SnSe [P3m1] was studied in r2SCAN+rVV10, where its cell volume equals 60.95 Å³ and its number of formula units Z equals 1. Cs₃WO₈ [I-42m] was studied in PET-OMat-S (machine-learned potential), where its unit-cell volume equals 478.0 Å³ and its number of atoms in the cell equals 24. Sr2Pd3AuSn4 [P-4m2] was studied in r²SCAN, where its cell volume (Z = 1) equals 236.6 Å³. Within r²SCAN, NdPt₂Ge₂ [P4/nmm] is found to have a conventional cell volume (Z = 2) of 189.9 Å³. Within PET-OMat-S (machine-learned potential), Zn₂SSe [Cm] is found to have a unit-cell volume of 350.2 Å³ and a number of formula units Z of 4. Within r2SCAN+SOC, wurtzite MgO is found to have a cell volume (Z = 2) of 46.95 Å³. Within r2SCAN+D4, C₃H₄O₂Se [P2₁] is found to have a volume of the unit cell (20 atoms) of 223.8 Å³. Na2BiNbO6 [P21/c] was studied in r²SCAN, where its conventional cell volume equals 244.6 Å³ and its number of formula units Z equals 2. Cu2In [C2/c] was studied in HSE06, where its unit cell volume (Z = 4) equals 183.1 Å³ and its volume per atom equals 15.26 Å³. IrSn₂ [P4₂/mnm] was studied in GGA-PBEsol, where its volume of the unit cell equals 146.7 Å³, its number of atoms in the cell equals 6 and its volume per atom equals 24.45 Å³. CaSiS₃ [Pm-3m] was studied in r2SCAN+D3(BJ)-ATM, where its conventional cell volume equals 95.65 Å³ and its number of atoms in the cell equals 5. Within rSCAN, TaWCo₆ [I4mm] is found to have a volume of the conventional unit cell of 184.5 Å³ and a number of atoms in the cell of 16.